Computed values

AsSc₃Te₃ (space group #176) by r2SCAN+rVV10 → elastic constant (C11) 67.8 GPa, elastic constant (C12) 21.7 GPa, elastic constant (C13) 20.9 GPa, elastic constant (C33) 97.4 GPa, elastic constant (C44) 27.7 GPa
O₄SZn (space group #63), (110) surface plane, O-terminated, with S and 2 O beneath, from the bulk band edges by DFT-r2SCAN → surface ionization energy 10.2 eV
Sc4GaS3 (space group I4/mmm) by r2SCAN+rVV10 → shear modulus 64 GPa, Young's modulus 158 GPa
alpha-PbF2 (space group Pnma), electrons by HSE06 with spin–orbit coupling → highest power factor over relaxation time (300 K) 16 ×10¹⁰ W/(m K² s), highest power factor over relaxation time (600 K) 42 ×10¹⁰ W/(m K² s), highest power factor over relaxation time (900 K) 61 ×10¹⁰ W/(m K² s)
La5Au2 (space group C2/c), (100) surface, ending in half a plane of La over La and Au by DFT-r2SCAN → outer atoms move out from slab middle (La) -0.88 Å
BaGa₂O₃S (space group #44) by DFT-r2SCAN → isochoric specific heat at 298 K 0.399 J/(g K)
As₂HfMg (space group #164), (011̄1) surface plane by DFT-r2SCAN → surface energy 0.9 J/m2
AcN₄VZn₂ (space group #121) by DFT-r2SCAN → mean Bader charge (Zn) 1.06 e, mean Bader charge (Ac) 2.09 e, mean Bader charge (V) 1.97 e, mean Bader charge (N) -1.55 e
B-type Dy₂O₃, arsenic at an interstitial site by DFT-r2SCAN (remark: 4f moments left out) → volume that one added As atom takes up 26.3 Å³, change of the cell's net moment with one As atom added 1 μB
Sc6As2S (space group C2/m) by DFT-r2SCAN → net magnetic moment 0.0 μB/atom
CaH₆KRh (space group #216) by DFT-r2SCAN → gap slope with pressure 4.6 meV/GPa, theoretical gap slope with log volume -0.18 eV, theoretical least direct gap slope with log volume -0.44 eV, hydrostatic bulk modulus 39.2 GPa
Ccce AuSn4(001) on P4/mbm Hf3Si2(100) by r2SCAN+rVV10 → work of separation 2.65 J/m², shortest distance across 2.49 Å, contact potential 0.90 eV